Calculated properties

r2SCAN+U gives Cr2ScYO6 (R3, No. 146) a volume per atom of 10.9 Å^3/atom.
r2SCAN+U gives triphylite (FeLiPO4) a shortest P–O bond length of 1.53 Å, a shortest Li–O bond length of 1.99 Å and a shortest Fe–O bond length of 2.12 Å.
r²SCAN predicts that Bi8Y7Ca (Fm-3m, No. 225) has a total magnetic moment per atom of 0.00 Bohr magnetons per atom.
r²SCAN gives Y4SrS5 (C2/m, No. 12) a reflection dip wavelength λ_dip of 390 nm and a reflectance R(λ_dip) of 4 %.
revPBE+D3 predicts that B2 LaMg (Pm-3m) has an enthalpy of formation of -0.09 eV atom⁻¹. When LaMg (Pm-3m) is measured, the formation enthalpy is -5.7 kcal/mol (298 K).
r2SCAN+rVV10 predicts that orthorhombic antiperovskite Ba3GeO(010)/monoclinic Y2MoO6(100) has an interfacial work of separation of 1.12 J m-2, a d_min (film–substrate) of 2.30 Å and an interface dipole of -2.06 eV.
r2SCAN+rVV10 gives Bi2Sc3 (P4/m, No. 83) a shortest Sc–Bi bond length of 2.92 Å.
HSE gives AcSrK2O4 (P2/m, No. 10) a size of the largest magnetic moment inside any oxygen atomic sphere of 0.45 μ_B.
r²SCAN gives Sc6SbTe2 (Pnma, No. 62) an elastic modulus c44 of 53.4 GPa, an elastic modulus c55 of 42.8 GPa and an elastic modulus c66 of 60.2 GPa.
r²SCAN gives Ga4ZnCa (Cmcm, No. 63) a hyperbolic bandwidth of 0.00 eV and an absorptive part ε2 of the interband dielectric function averaged from 800 to 2500 nm of 73.
r2SCAN+rVV10 predicts that amorphous (In2O3)0.541(Al2O3)0.294(ZnO)0.165 (remark: a learned potential made the glass) has a density of 5.69 g cm⁻³.
LDA gives TaGe (Fm-3m) a N(E) within ~0.2 eV of EF of 0.604 states/eV per atom and an average Fermi velocity of 6.036 10⁵ m/s.